Crystal, Space group, Theory, Remark, Total spin moment per formula unit [μB]
Sm3Bi, Pm-3m, r2SCAN meta-GGA, 4f moments left out, 0.42